Computed values

[r2SCAN meta-GGA] Al2MgSiN4 in Pc, monoclinic: magnetic moment per formula unit = 0.00 μB
[r2SCAN meta-GGA] Al3Be2BS8 in C2, monoclinic: net magnetic moment = 0.00 μB per formula unit
[PBEsol+U] AuEuTeF in P4/nmm, tetragonal (remark: another spin order may be lower): net moment = 7.00 μB/formula unit
[r2SCAN+rVV10] zirconium diantimonide (ZrSb2) in P4/nmm, tetragonal: net magnetic moment = 0.00 μB per formula unit
[r2SCAN meta-GGA] InPd9Cr2 in P4/mmm, tetragonal: net moment per formula unit = 0.00 μB
[r2SCAN+rVV10] AgRbBr4 in P2_1/c, monoclinic: net magnetic moment = 0.00 μB per formula unit
[r2SCAN meta-GGA] Ba2Sb2O7 in Imma: net moment = 0.00 μB/formula unit
[r2SCAN meta-GGA] CdPr2Si2 in P4/mbm, tetragonal (remark: 4f moments left out): magnetic moment = 0.00 μB per formula unit
[r2SCAN meta-GGA] Ti4CrRu3 in P4/mmm: magnetic moment = 0.00 μB/formula unit
[HSE06 hybrid DFT] CsLaTiO4 in P21/m: total spin moment = 0.00 μB/formula unit
[HSEsol] MgGeO3 in R3c: net magnetic moment = 0.00 μB per formula unit
[r2SCAN+rVV10] SrMgF4 in Cmc21: net magnetic moment = 0.00 μB/formula unit
[r2SCAN meta-GGA] Tl2Zr4C3 in R-3m, rhombohedral: total spin moment per formula unit = 0.00 μB
[r2SCAN meta-GGA] Ni3In2Te2 in R-3m: total spin moment per formula unit = 0.33 μB
[r2SCAN meta-GGA] ZnMg3O4 in Pmn2_1, orthorhombic: total magnetic moment = 0.00 μB/formula unit
[r2SCAN+U] RuNi2Na3O6 in C2/m, monoclinic: total magnetic moment = 0.00 μB/formula unit
[r2SCAN meta-GGA] Fe2CaI8 in P-3m1, trigonal: net magnetic moment = 0.00 μB/formula unit
[r2SCAN+rVV10] TiSn2O4 in P42/mbc: magnetic moment per formula unit = 0.00 μB
[GGA-PBEsol] Pt2Ni3Co3 in R3m, rhombohedral (remark: another spin order may be lower): total spin moment = 7.95 μB/formula unit
[r2SCAN meta-GGA] Co3Se4 in C2/m: magnetic moment = 0.00 μB/formula unit
[r2SCAN meta-GGA] Nb8InPr7O32 in C2, monoclinic (remark: 4f moments left out): net moment = 0.00 μB/formula unit
[r2SCAN meta-GGA] NbCdBa2O6 in I4/m, tetragonal: magnetic moment = 0.99 μB/formula unit
[r2SCAN meta-GGA] CoNb2Si2 in C2/m, monoclinic: total spin moment per formula unit = 0.00 μB
[DFT-LDA] Mn4Pd3Ni in P4/mmm (remark: another spin order may be lower): net magnetic moment = 17.48 μB per formula unit
[r2SCAN meta-GGA] Lu2SiO6 in C2/c, monoclinic: total magnetic moment per formula unit = 0.00 μB
[optB86b-vdW+SOC] ReAg8 in I4/mmm (remark: another spin order may be lower): total magnetic moment = 1.41 μB/formula unit
[r2SCAN+U] lithium uranate (Li2UO4) in R-3m, rhombohedral: net moment = 0.00 μB/formula unit
[r2SCAN meta-GGA] LiNaS in P4/nmm, tetragonal: total spin moment per formula unit = 0.00 μB
[r2SCAN+rVV10] Nb3SbS6 in Cm, monoclinic: net magnetic moment = 0.00 μB per formula unit
[r2SCAN meta-GGA] Rb2LiTeI in P4/nmm: net magnetic moment = 0.00 μB/formula unit
[r2SCAN meta-GGA] CuAuGa in P-62m: net magnetic moment = 0.00 μB/formula unit
[r2SCAN meta-GGA] Zr8Hf7MnO32 in Fmm2, orthorhombic (remark: the magnetic order is undecided): magnetic moment = 3.00 μB per formula unit